Calculated properties

Crystal  Symmetry  Case  measured  Theory  Remark  Result
boron nitride  No. 187  -  BN (hexagonal, P63/mmc): exciton binding energy 130 meV; BN (zincblende, F-43m): refractive index 2.117 (nominally at 540-590 nm)  HSE06+BSE  -  binding energy of the lowest Q = 0 exciton 0.654 eV; spectral position of the lowest-energy bright exciton 5.117 eV; refractive index at 589 nm including excitonic effects 2.185
lutetium niobate  No. 13  -  -  HSE06+BSE  doubtful  binding energy of the lowest Q = 0 exciton 1.160 eV; spectral position of the lowest-energy bright exciton 4.596 eV; refractive index at 589 nm including excitonic effects 2.207
MgCd2WO6  No. 146  -  -  G0W0+BSE  -  binding energy of the lowest Q = 0 exciton 0.427 eV; spectral position of the lowest-energy bright exciton 4.059 eV; refractive index at 589 nm including excitonic effects 2.338
MgHgO2  R-3m  +2% uniaxial strain along [1-100]  -  HSE06+BSE  -  binding energy of the lowest Q = 0 exciton 0.639 eV; refractive index at 589 nm including excitonic effects 2.393
CsKTiF6  P312  -  -  HSE06+BSE  -  binding energy of the lowest Q = 0 exciton 4.123 eV; spectral position of the lowest-energy bright exciton 4.196 eV; refractive index at 589 nm including excitonic effects 1.526
phosphorus trifluoride  No. 40  biaxially strained by +1.5% in the (100) plane  -  G0W0+BSE  -  binding energy of the lowest Q = 0 exciton 2.928 eV; spectral position of the lowest-energy bright exciton 7.585 eV; refractive index at 589 nm including excitonic effects 1.391
Ca2HfTiO6  P4/mcc  -  -  G0W0+BSE  -  binding energy of the lowest Q = 0 exciton 0.808 eV; spectral position of the lowest-energy bright exciton 4.229 eV; refractive index at 589 nm including excitonic effects 2.189
SZO  No. 167  -  -  HSE06+BSE  -  binding energy of the lowest Q = 0 exciton 0.620 eV; refractive index at 589 nm including excitonic effects 2.115
SrSnF6  Fm-3m  -  -  HSE06+BSE  -  binding energy of the lowest Q = 0 exciton 3.301 eV; spectral position of the lowest-energy bright exciton 5.534 eV; refractive index at 589 nm including excitonic effects 1.422
GaAlB3N5  No. 160  P = 20 GPa  -  HSE06+BSE  -  binding energy of the lowest Q = 0 exciton 0.548 eV; spectral position of the lowest-energy bright exciton 4.115 eV; refractive index at 589 nm including excitonic effects 2.164
PbTiAs2O8  No. 12  biaxially strained by +1.5% in the (010) plane  -  HSE06+BSE  -  binding energy of the lowest Q = 0 exciton 0.915 eV; refractive index at 589 nm including excitonic effects 2.155
Rb2LiAsF6  No. 225  -3.6% [001] uniaxial strain  -  HSE06+BSE  -  binding energy of the lowest Q = 0 exciton 1.578 eV; spectral position of the lowest-energy bright exciton 4.692 eV; refractive index at 589 nm including excitonic effects 1.684
ceria (cerium dioxide)  No. 225  biaxially strained by -3% in the (110) plane  unstrained CeO2 (Fm-3m): refractive index 2.33 (mean index)  HSE06+BSE  doubtful  binding energy of the lowest Q = 0 exciton 0.420 eV; spectral position of the lowest-energy bright exciton 3.341 eV; refractive index at 589 nm including excitonic effects 2.680
RbZnInCl6  No. 149  -  -  G0W0+BSE  -  binding energy of the lowest Q = 0 exciton 1.292 eV; spectral position of the lowest-energy bright exciton 5.542 eV; refractive index at 589 nm including excitonic effects 1.753
monoclinic benzene (C6H6)  -  P = 1 GPa  -  HSE06+BSE  -  binding energy of the lowest Q = 0 exciton 1.883 eV; refractive index at 589 nm including excitonic effects 1.900
strontium tungstate  No. 141  -  SrWO4 (I41/a): refractive index 1.8618 (at 589 nm, in the basal plane)  G0W0+BSE  -  binding energy of the lowest Q = 0 exciton 2.092 eV; spectral position of the lowest-energy bright exciton 5.570 eV; refractive index at 589 nm including excitonic effects 1.760
SrHfO3  Cmcm  -  -  HSE06+BSE  -  binding energy of the lowest Q = 0 exciton 0.542 eV; refractive index at 589 nm including excitonic effects 2.039
KScO2  No. 129  -  -  HSE06+BSE  -  binding energy of the lowest Q = 0 exciton 1.213 eV; spectral position of the lowest-energy bright exciton 3.933 eV; refractive index at 589 nm including excitonic effects 1.880
moganite (SiO2)  C2/c  -  SiO2 (quartz, P3121): refractive index 1.55 (rounded); SiO2 (α-quartz, P3121): exciton binding energy 0.6 eV (single crystal, approximate, absorption edge minus first exciton peak)  HSE06+BSE  -  binding energy of the lowest Q = 0 exciton 1.105 eV; refractive index at 589 nm including excitonic effects 1.603
AsOF  No. 4  biaxially strained by -1% in the (010) plane  -  HSE06+BSE  -  binding energy of the lowest Q = 0 exciton 1.145 eV; spectral position of the lowest-energy bright exciton 4.449 eV; refractive index at 589 nm including excitonic effects 1.973
LuGaB2O6  R-3  -  -  HSE06+BSE  doubtful  binding energy of the lowest Q = 0 exciton 1.592 eV; spectral position of the lowest-energy bright exciton 5.707 eV; refractive index at 589 nm including excitonic effects 1.917
cesium hexafluorotitanate  No. 225  -  -  HSE06+BSE  -  binding energy of the lowest Q = 0 exciton 3.932 eV; spectral position of the lowest-energy bright exciton 3.886 eV; power reflection coefficient at 589 nm 4.662 %; refractive index n (λ = 589 nm) 1.551
RaP2O6  No. 162  in the RaAs2O6 lattice  -  HSE06+BSE  -  binding energy of the lowest Q = 0 exciton 0.603 eV; refractive index at 589 nm including excitonic effects 1.827
cesium hexafluorobromate  No. 166  -  -  HSE06+BSE  -  binding energy of the lowest Q = 0 exciton 2.830 eV; spectral position of the lowest-energy bright exciton 3.054 eV
barium molybdate  No. 63  -  -  HSE06+BSE  -  binding energy of the lowest Q = 0 exciton 2.155 eV; spectral position of the lowest-energy bright exciton 3.680 eV; refractive index at 589 nm including excitonic effects 1.866
C4H5F3O3  P-1  -  -  HSE06+BSE  -  binding energy of the lowest Q = 0 exciton 4.281 eV; refractive index at 589 nm including excitonic effects 1.552
Rb2MgCdF6  Fm-3m  +1% biaxial strain in the (001) plane  -  HSE06+BSE  -  binding energy of the lowest Q = 0 exciton 1.671 eV; spectral position of the lowest-energy bright exciton 5.900 eV; refractive index at 589 nm including excitonic effects 1.552
Rb3TeO3F3  No. 146  in the Cs3TeO3F3 lattice  -  HSE06+BSE  -  binding energy of the lowest Q = 0 exciton 2.813 eV; spectral position of the lowest-energy bright exciton 2.389 eV
nitrogen dioxide  No. 2  P = 3 GPa  -  HSE06+BSE  -  binding energy of the lowest Q = 0 exciton 3.298 eV
MgGa2As2O7  No. 155  -  -  HSE06+BSE  -  binding energy of the lowest Q = 0 exciton 0.875 eV; spectral position of the lowest-energy bright exciton 4.518 eV; refractive index at 589 nm including excitonic effects 1.982
Sr2SI2  No. 166  -  -  HSE06+BSE  -  binding energy of the lowest Q = 0 exciton 0.570 eV; spectral position of the lowest-energy bright exciton 3.877 eV; refractive index at 589 nm including excitonic effects 2.227
Mg5Zn2O7  I4/mmm  at 5 GPa  -  HSE06+BSE  -  binding energy of the lowest Q = 0 exciton 0.537 eV; spectral position of the lowest-energy bright exciton 5.168 eV; refractive index at 589 nm including excitonic effects 1.841